hexagonal ZrAuIn (space group P63mc) by DFT (r2SCAN) => cell volume (6 atoms) 126.4 Å³
Zr2Ir (space group I4/mcm) by DFT (r2SCAN) => cell volume (12 atoms) 244.3 Å³
Sc18Sn4N17 (space group P-3m1) by r2SCAN+rVV10 => cell volume (Z = 2) 1016 Å³, volume per atom 13.02 Å³
tetragonal CaMg2InO (space group P4/mmm) by DFT (LDA) => unit cell volume (5 atoms) 88.14 Å³, volume per atom 17.63 Å³
hexagonal Ta3C (space group P63/mmc) by DFT (r2SCAN) => unit cell volume 121.0 Å³, number of atoms in the cell 8, volume per atom 15.12 Å³
Zr2SSeTe2 (space group P3m1) by rev-vdW-DF2 => unit-cell volume 164.5 Å³, number of atoms in the cell 6, volume per atom 27.42 Å³
orthorhombic BTe (space group Fmm2) by HSE06+D3 => cell volume 333.1 Å³, number of formula units Z 8, volume per atom 20.82 Å³
Pb2CGe (space group R3m) by PET-MAD-S 1.6 (machine-learned potential) => unit cell volume (hexagonal axes) 303.2 Å³, number of formula units Z 3, volume per atom 25.27 Å³
hexagonal NbVN2 (space group P-6) by DFT (r2SCAN) => cell volume 116.7 Å³, number of formula units Z 3
hexagonal WO3 (space group P6/mmm) by PET-OMat-S (machine-learned potential) => unit cell volume (4 atoms) 44.55 Å³, volume per atom 11.14 Å³
orthorhombic CaSn (space group Cmcm) by optB88-vdW => unit cell volume (Z = 4) 247.6 Å³
triclinic C20H20CoN2O8 (space group P-1) by r2SCAN+rVV10 => unit-cell volume 442.2 Å³, number of atoms in the cell 51, volume per atom 8.670 Å³
orthorhombic WSnO4 (space group Pnna) by PET-OMAD-S (machine-learned potential) => unit cell volume 325.4 Å³, number of atoms in the cell 24, volume per atom 13.56 Å³
Tl2ZnBr3Cl (space group P21/m) by r2SCAN+rVV10 => unit cell volume (Z = 2) 432.7 Å³
LaNi4Ag (space group F-43m) by PBEsol+U => conventional cell volume (Z = 4) 344.3 Å³
orthorhombic CdZnO2 (space group Cmc21) by MACE-MPA-0 (machine-learned potential) => cell volume V 216.5 Å³, number of formula units Z 4
rhombohedral LaAgO2 (space group R-3m) by DFT (r2SCAN) => volume of the conventional unit cell (hexagonal axes, 12 atoms) 233.3 Å³
monoclinic Si (space group C2/m) by DFT-PBE => unit cell volume 339.6 Å³, number of atoms in the cell 16
Cu2ZnIn2S5 (space group Cm) by hybrid DFT (HSE06) => unit cell volume 424.7 Å³, number of formula units Z 2, volume per atom 21.24 Å³
rhombohedral TiCrI6 (space group R3) by PBE+D3(BJ) => volume of the conventional unit cell (hexagonal axes) 800.5 Å³, number of atoms in the cell 24
wurtzite GeC by DFT (LDA) => cell volume (4 atoms) 46.90 Å³
hexagonal MgZnAl (space group P-62m) by DFT (LDA) => cell volume V (9 atoms) 152.0 Å³
orthorhombic ZrGe2SiO8 (space group Immm) by rigid-ion Morse (force field) => unit cell volume 478.1 Å³, number of atoms in the cell 48
tetragonal AgSc4AlSe8 (space group P-42m) by SevenNet-l3i5 (machine-learned potential) => cell volume V (14 atoms) 429.9 Å³